First-principles data

When LaPd2Bi2 in P21/m is calculated with r2SCAN+rVV10, the worst-axis resistivity scaling figure of merit ρ<sub>0</sub> × λ is 32.9 ×10⁻¹⁶ Ω m².